First-principles data

Task: estimate the r2SCAN with spin–orbit coupling result for electrons as charge carriers in potassium tetrafluoropalladate(II) in C2/m, #12 (remark: The electrons are so heavy that they may hop rather than move in bands, which the calculation assumes).
Answer: max. power factor/τ (T = 300 K) 14 ×10¹⁰ W/(m K² s), max. power factor/τ (T = 600 K) 14 ×10¹⁰ W/(m K² s) and max. power factor/τ (T = 900 K) 11 ×10¹⁰ W/(m K² s)

Q: What does mTASK give for tungsten thiotetrabromide in P-1, #2 (at 0.5 GPa)?
A: The computed min. direct gap is 2.098 eV.

Q: What does DFT-r2SCAN give for PdTi₂S₄ in Fd-3m, #227?
A: The bulk modulus K is 107 GPa.

Task: estimate the DFT-r2SCAN result for SrAgSi in I-4m2, #119.
Answer: bulk modulus K 54 GPa

Q: What does a dielectric-dependent hybrid with spin–orbit coupling give for β-In₀.₅Al₀.₅GaO₃/β-Ga₁.₅Al₀.₅O₃ on β-Ga₂O₃(010)?
A: The conduction band lineup (β-Ga1.5Al0.5O3 measured from β-In0.5Al0.5GaO3) is 0.591 eV, the computed energy gap of β-In0.5Al0.5GaO3 is 4.691 eV and the computed energy gap of β-Ga1.5Al0.5O3 is 5.440 eV.

Task: estimate the DFT-r2SCAN result for Ca3Ga5 in Cmcm.
Answer: resistivity at 300 K with current parallel to a 18 μΩ-cm, resistivity ρb at T = 300 K 70 μΩ-cm and c-axis resistivity at 300 K 47 μΩ-cm

Q: What does r2SCAN+rVV10 give for AgAsS2 in P21/c?
A: The mh* (∥ b) is 0.44 mₑ, the mh* (∥ c) is 0.99 mₑ and the effective mass of holes normal to the (100) plane is 4.2 mₑ.

Q: What does DFT-r2SCAN give for CaMg3Cu2 in P6/mmm?
A: The absorption cross section per unit volume of a small sphere in water from 400 to 700 nm is 26 μm²/μm³ and the absorption cross section per unit volume of a small sphere in water from 700 to 1350 nm is 2.6 μm²/μm³.

Q: What does DFT-HSE06 give for a Ni dopant on a Sc site in Y₃ScO₆ in Cmc2₁, #36?
A: The acceptor ionization energy (0/-1) is 1.95 eV, the transition level ε(0/-1) measured down from the CBM is 3.44 eV, the transition level ε(-1/-2) measured from the VBM is 3.22 eV, the transition level ε(-1/-2) measured down from the CBM is 2.17 eV, the transition level ε(-2/-3) measured from the VBM is 5.15 eV and the transition level ε(-2/-3) measured down from the CBM is 0.25 eV.

Q: What does DFT-r2SCAN give for LiO₈ in Cm, #8 (+3% shear strain between [010] and [100])?
A: The computed bandgap is 0.00 eV.

Q: What does DFT-r2SCAN give for Ba4TiIr2O10 in Cmc21?
A: The EFG Vzz (Ti) is 0.89 ×10²¹ V/m², the magnitude of the Ti quadrupole coupling constant is 5.30 MHz and the highest ν_NQR(Ti) is 1.13 MHz.

Q: What does r2SCAN+rVV10 give for C₄₈H₁₇N₁₁Si₂₄ glass (density 2.018 g/cm³) (remark: a learned potential made the glass)?
A: The k_min(300 K) in the Cahill-Pohl model is 1.5 W/(m K), the κ_min (Cahill-Pohl, high-T limit) is 2.0 W/(m K), the longitudinal sound velocity vl is 8.55 km/s and the transverse sound velocity is 5.04 km/s.

Task: estimate the DFT-r2SCAN result for CaPt4Ga2Al in R-3m.
Answer: unscreened plasma frequency 5.69 eV, Fermi-surface rms average of vF 7.72 ×10⁵ m/s, electrical resistivity times electron MFP 12.7 ×10⁻¹⁶ Ω m², lowest plasma frequency ωp 4.40 eV, plasma frequency along the direction where it is highest 6.24 eV and resistivity × MFP along the best axis 10.8 ×10⁻¹⁶ Ω m²

Q: What does r2SCAN and r2SCAN+rVV10 give for Ba₂AlGeP in P2₁/m, #11?
A: The ε(0) is 23.4.

Task: estimate the r2SCAN+rVV10 result for Y5In2Te2 in Cmce.
Answer: stiffness coefficient c11 118 GPa, stiffness coefficient c12 40.0 GPa, stiffness coefficient c13 42.6 GPa, stiffness coefficient c22 115 GPa, stiffness coefficient c23 34.5 GPa and stiffness coefficient c33 110 GPa

Task: estimate the DFT-r2SCAN result for Bi₄O₅F₂ in P-1, #2.
Answer: avg. Bader charge (Bi) 1.94 e, avg. Bader charge (O) -1.24 e and avg. Bader charge (F) -0.80 e

Task: estimate the r2SCAN+U result for BaMgCoF7 in P21/c.
Answer: number of electrons in occupied 5p states per Ba atom 6.0, DOS-weighted average of E − E_VBM over occupied Ba 5p states -8.63 eV, number of electrons in occupied 3d states per Co atom 6.6, DOS-weighted average of E − E_VBM over occupied Co 3d states -4.25 eV, number of electrons in occupied 2p states per F atom 5.8 and DOS-weighted average of E − E_VBM over occupied F 2p states -1.87 eV

Task: estimate the DFT-r2SCAN result for a (100)-oriented surface of BaAuZn₂Si in I4mm, #107 (4.4 Å film).
Answer: average nearest-neighbour interatomic distance 2.613 Å, slab thickness between the outermost nuclei 2.506 Å and smallest interatomic separation 2.432 Å

Task: estimate the DFT-r2SCAN result for Sr₂Ag(BO₃)₂ in C2/m, #12 (at 300 K).
Answer: third-order force as a percentage of the second-order force for classical thermal displacements 15, 4ph percentage of the scattering rate of heat-carrying modes 14 and percentage of lattice thermal conductivity from wave-like tunnelling 11

Q: What does DFT-r2SCAN give for Ti₄C₂AsTe in P-6m2, #187?
A: The stiffness coefficient c11 is 278 GPa, the stiffness coefficient c12 is 105 GPa, the stiffness coefficient c13 is 106 GPa, the stiffness coefficient c33 is 291 GPa and the stiffness coefficient c44 is 133 GPa.

Task: estimate the r2SCAN+rVV10 result for Ti2ZnN in Cmcm.
Answer: shear modulus 114 GPa and Young's modulus E 280 GPa

Q: What does DFT-r2SCAN give for Ti2Mn2Rh2GeSi in P-4m2?
A: The volume is 12.8 Å³ per atom.

Task: estimate the r2SCAN+rVV10 result for C25H28O4 in P1.
Answer: stiffness coefficient c45 -3.2 GPa, stiffness coefficient c46 0.8 GPa and stiffness coefficient c56 -0.7 GPa

Q: What does DFT-HSE06 give for a Li dopant on a Sr site in Sr₆ZrO₈ in Fm-3m, #225?
A: The transition level ε(+1/-1) measured from the VBM is 0.94 eV and the transition level ε(+1/-1) measured down from the CBM is 4.36 eV.

Q: What does DFT-r2SCAN give for Zr3In2Al in P4/mmm?
A: The stiffness coefficient c11 is 173 GPa, the stiffness coefficient c12 is 64.2 GPa, the stiffness coefficient c13 is 73.5 GPa, the stiffness coefficient c33 is 160 GPa, the stiffness coefficient c44 is 85.8 GPa and the stiffness coefficient c66 is 36.2 GPa.

Task: estimate the r2SCAN+rVV10 result for CrNi₅ in C2/m, #12.
Answer: formation energy from the elements 0.05 eV/atom

Q: What does r2SCAN+U+rVV10 give for RbV₃Cl₁₂ in P-3, #147?
A: The minimum V–Cl interatomic distance is 2.15 Å and the minimum Rb–Cl interatomic distance is 3.34 Å.

Q: What does r2SCAN with spin–orbit coupling give for Sr₆Nb₂O₁₁ in P1, #1?
A: The SOC-induced valence-band spin splitting is 0.00 meV and the spin-orbit-induced spin splitting in the conduction band is 0.00 meV.

Task: estimate the DFT (LDA) result for CaMnCr4Se8 in F-43m.
Answer: computed bandgap 0.48 eV

Task: estimate the DFT-r2SCAN result for LuAl₃C₃ in P6₃/mmc, #194.
Answer: energy above the ground-state hull 0.0 meV atom⁻¹, E_coh 5.89 eV/atom and crystal density 5.73 g/cm³

Task: estimate the DFT-r2SCAN result for Na₂AgCuF₆ in P2₁/c, #14.
Answer: formation energy from the elements -2.17 eV/atom

Q: What does DFT-r2SCAN give for TiCr₂Ni₉ in P4/mmm, #123?
A: The magnitude of the Cr quadrupole coupling constant is 0.201 MHz and the highest ν_NQR(Cr) is 0.101 MHz.